{"compound": "Si", "system": "substitutional tellurium impurity complexed with carbon at an interstitial site", "method": "HSE06", "remark": "shallow levels aren't counted", "highest thermodynamically stable charge state [e]": 2}
{"compound": "baddeleyite-type HfO2", "system": "tin at the hafnium position complexed with hydrogen at an interstitial site", "method": "HSE06", "remark": "shallow levels aren't counted", "highest thermodynamically stable charge state [e]": 1, "lowest stable q [e]": -3}